## monoclinic IrAsTe (P21/c), neutral Ir_i, relative to the pure elements, supercell of 24 atoms
optB88-vdW results
remark: doubtful: it includes the strain energy of another functional's geometry
E_form: 3.99 eV

## monoclinic Si3Ge2Sn (Pm), neutral V_Sn (next to 1 Ge and 3 Si), relative to the pure elements, supercell of 24 atoms
rMS-RPBEl results
remark: doubtful: it includes the strain energy of another functional's geometry
E_form: 1.33 eV

## Zr15WO9N16 (R3), neutral N vacancy, N-rich
DFT (r2SCAN) results
E_form: 0.33 eV

## Hf3S4Te2 (P-3m1), neutral H interstitial, 36-atom cell, from the pure elements
rVV10 results
E_form: 0.92 eV

## Sc7Ga3N2 (Cmmm), neutral Ga interstitial, 24-atom cell, from the pure elements
DFT (r2SCAN) results
E_form: 1.09 eV

## tetragonal Ba5Au2Ga (I4/mcm), neutral V_Ba (8-fold site), relative to the pure elements, supercell of 32 atoms
SevenNet-l3i5 (machine-learned potential) results
E_form: 0.67 eV

## tetragonal Sc12TiIn3 (P4/mmm), neutral Ti_Sc (site 3 of 5), relative to the pure elements, supercell of 32 atoms
MACE-MPA-0 (machine-learned potential) results
E_form: 0.45 eV

## zircon-type scandium arsenate (I41/amd), neutral V_O, O-rich
r2SCAN0 results
E_form: 2.88 eV

## cubic MgLaScIn (F-43m), neutral O_i, relative to the pure elements, supercell of 32 atoms
DFT (r2SCAN) results
E_form: -4.83 eV

## tetragonal MgCuIn4 (I4/mcm), neutral V_Cu, relative to the pure elements, supercell of 24 atoms
r2SCAN+SOC results
E_form: 0.51 eV

## tetragonal ordered Ba0.5Sr0.5FeO3 (P4/mmm), neutral V_Sr, relative to the pure elements, supercell of 40 atoms
MS-B86bl results
remark: doubtful: it includes the strain energy of another functional's geometry
E_form: 8.13 eV

## orthorhombic Y6Pd2Ag (Immm), neutral V_Ag, 2d site (0.5, 0, 0.5), under Ag-rich conditions
DFT (r2SCAN) results
E_form: 1.33 eV

## hexagonal chromium diboride (CrB2) (P63/mmc), neutral V_B (site 1 of 3), 48-atom cell, B-rich growth conditions
DFT (r2SCAN) results
E_form: 1.37 eV

## tetragonal indium bismuthide (InBi) (P4/nmm), neutral V_Bi, Bi-rich
r2SCAN+rVV10 results
E_form: 1.12 eV

## monoclinic RbTi5Se8 (C2/m), neutral V_Ti (site 3 of 3), relative to the pure elements, supercell of 28 atoms
hybrid DFT (HSE06) results
remark: doubtful: it includes the strain energy of another functional's geometry
E_form: 2.37 eV

## LiYbW2O8 (P2/c), neutral W vacancy, 48-atom cell, from the pure elements
DFT (r2SCAN) results
remark: doubtful: it includes the strain energy of another functional's geometry
E_form: 13.89 eV

## Rb4KH5 (R-3m), neutral H vacancy (site 2 of 3), 40-atom cell, from the pure elements
hybrid DFT (HSE06) results
remark: doubtful: it includes the strain energy of another functional's geometry
E_form: 0.98 eV

## In4P2AsSb (Cm), neutral In vacancy (site 2 of 8), 32-atom cell, from the pure elements
SevenNet-0 (machine-learned potential) results
E_form: 1.63 eV

## monoclinic Ga4Al2P3As3 (Pm), neutral Ga_As (site 2 of 3), relative to the pure elements, supercell of 24 atoms
PBEsol+D3(BJ) results
remark: doubtful: it includes the strain energy of another functional's geometry
E_form: 1.75 eV

## Au3Ag (Cmmm), neutral Ag interstitial, 32-atom cell, Au-rich
WC results
remark: doubtful: it includes the strain energy of another functional's geometry
E_form: 3.80 eV

## tetragonal Hf2PtAl2 (P4/mbm), neutral Pt_i, relative to the pure elements, supercell of 40 atoms
DFT-PBEsol results
E_form: -1.60 eV

## V4CrMn (P4/mmm), neutral Cr-on-V antisite (next to 4 Cr, 1 Mn and 9 V), 24-atom cell, from the pure elements
MACE-MPA-0 (machine-learned potential) results
E_form: 0.14 eV

## monoclinic Sc8FeCu2 (C2/m), neutral Fe_Cu, relative to the pure elements, supercell of 33 atoms
DFT-PBEsol results
E_form: 0.42 eV

## hexagonal caesium arsenide (Cs3As) (P63cm), neutral V_As, 24-atom cell, Cs-rich growth conditions
vdW-DF results
remark: doubtful: it includes the strain energy of another functional's geometry
E_form: 1.61 eV

## cubic ZrIr2Zn (Fm-3m), neutral Zn_Ir, relative to the pure elements, supercell of 32 atoms
PET-MAD-S 1.6 (machine-learned potential) results
E_form: 0.71 eV

## Co3GaAl2 (P4/mmm), neutral Al vacancy, Al-rich
DFT (r2SCAN) results
remark: ends as Co on Al's site beside a vacancy of Co
E_form: 2.96 eV

## monoclinic AgZnBi (C2/m), neutral Zn_Bi, relative to the pure elements, supercell of 24 atoms
hybrid DFT (HSE06) results
remark: doubtful: it includes the strain energy of another functional's geometry
E_form: 0.21 eV

## monoclinic K2Sn2Se5 (C2/c), neutral V_Se, Se-rich
DFT (r2SCAN) results
E_form: 1.10 eV

## trigonal ordered Ga0.5Al0.5N (P3m1), neutral V_Al, Al-rich
r2SCAN+rVV10 results
E_form: 9.54 eV

## Ba4Bi2O (P21/m), neutral Ba vacancy (site 3 of 3), 28-atom cell, from the pure elements
DFT-PBEsol results
E_form: 3.27 eV

## rhombohedral ordered LiGa0.25Al0.75O2 (R-3m), neutral V_Al, Al-rich
DFT (r2SCAN) results
E_form: 12.60 eV

## rock-salt HgSe (Fm-3m), neutral Se vacancy, Se-rich
DFT (r2SCAN) results
remark: Another defect let the crystal relax to a form that is 8 meV per atom lower, so the crystal may be unstable, though in a metal so small a gain may come from the sampling of k-points
E_form: 0.30 eV